Within DFT-r2SCAN, orthorhombic SrMg2CrN4 in Pmn2_1 is found to have a volume of the unit cell of 218.2 Å³, a number of atoms in the cell of 16 and a volume per atom of 13.64 Å³.

monoclinic AgCuZn4 in C2/m was studied in DFT-r2SCAN, where its volume of the unit cell (Z = 2) equals 167.7 Å³.

Within r²SCAN+rVV10, SrLa2AlO in P4/mmm is found to have a unit cell volume of 128.7 Å³ and a number of atoms in the cell of 5.

Within DFT-r2SCAN, monoclinic Ta2Nb4Mo5W in Cm is found to have a cell volume V (24 atoms) of 400.1 Å³ and a volume per atom of 16.67 Å³.

cubic Ba2ScAsO6 in Fm-3m was studied in DFT-r2SCAN, where its unit-cell volume equals 512.9 Å³ and its number of formula units Z equals 4.

rhombohedral CaInF3 in R-3c was studied in DFT-r2SCAN, where its unit cell volume (hexagonal axes, Z = 6) equals 518.4 Å³.

rhombohedral Sr3Bi2Se6 in R-3m was studied in r²SCAN+rVV10, where its cell volume (hexagonal axes, Z = 3) equals 984.1 Å³.

orthorhombic CrPd2 in Fmmm was studied in rSCAN, where its volume of the unit cell (12 atoms) equals 174.5 Å³.

triclinic Li3ICl6 in P-1 was studied in r²SCAN+D4, where its volume of the conventional unit cell (10 atoms) equals 248.1 Å³ and its volume per atom equals 24.81 Å³.

tetragonal FeAu4 in I4/mmm was studied in EAM (force field), where its unit cell volume equals 157.6 Å³ and its number of formula units Z equals 2.

Within DFT-r2SCAN, tetragonal LaZr2Zn in P4mm is found to have a unit-cell volume of 97.36 Å³, a number of atoms in the cell of 4 and a volume per atom of 24.34 Å³.

Within DFT-r2SCAN, Ta6AlBi in I4/mmm is found to have a unit cell volume (96 atoms) of 1914 Å³.

orthorhombic SrLaCd2Si2 in Pmma was studied in DFT-r2SCAN, where its cell volume (12 atoms) equals 309.0 Å³ and its volume per atom equals 25.75 Å³.

Within DFT-r2SCAN, hexagonal GeSe in P6_3/mmc is found to have a cell volume (4 atoms) of 90.97 Å³.

Within DFT-r2SCAN, YPdHgGe2 in I-4m2 is found to have a cell volume (10 atoms) of 197.3 Å³.

Within r²SCAN+SOC, Mg2ScCu in P4mm is found to have a conventional cell volume of 78.33 Å³ and a number of formula units Z of 1.

Within r²SCAN+D4, tetragonal AlPO4 in I-4 is found to have a unit-cell volume (Z = 2) of 178.6 Å³ and a volume per atom of 14.89 Å³.

Within DFT-PBEsol, HfZrAuAg in P4mm is found to have a volume of the conventional unit cell of 76.32 Å³ and a number of atoms in the cell of 4.

CrAlF6 in R-3 was studied in PBEsol+U, where its volume of the unit cell (hexagonal axes) equals 260.7 Å³ and its number of formula units Z equals 3.

orthorhombic KTh2Se6 in Immm was studied in r²SCAN+rVV10, where its unit-cell volume (18 atoms) equals 511.6 Å³.

CrTaO4 in C2/m was studied in r²SCAN+U, where its unit cell volume equals 299.8 Å³ and its number of atoms in the cell equals 24.

hexagonal TiPdSi in P-6m2 was studied in vdW-DF, where its unit cell volume equals 46.60 Å³ and its number of atoms in the cell equals 3.

Within AM05, rhombohedral SrHfO3 in R3m is found to have a volume of the conventional unit cell (hexagonal axes) of 207.5 Å³ and a number of atoms in the cell of 15.

rhombohedral Y8Si3AsTe4 in R-3m was studied in r²SCAN+rVV10, where its unit cell volume (hexagonal axes, Z = 3) equals 1301 Å³.